{"formula": "B2BaBe2O6", "sg": "Fddd", "xc": "an optimally tuned hybrid (PBE-based, with a spin-orbit correction)", "calculated Eg^dir − Eg (optimally tuned hybrid) [eV]": 0.15}